{"compound": "rhombohedral CsHfReN4", "space_group": "R-3m", "method": "r2SCAN+rVV10", "unit-cell volume (hexagonal axes) [Å³]": 933.7, "number of formula units Z": 6}
{"compound": "delafossite PdCoO2", "space_group": "R-3m", "method": "PET-OMAD-S (machine-learned potential)", "unit cell volume (hexagonal axes) [Å³]": 120.8, "number of formula units Z": 3, "volume per atom [Å³]": 10.06}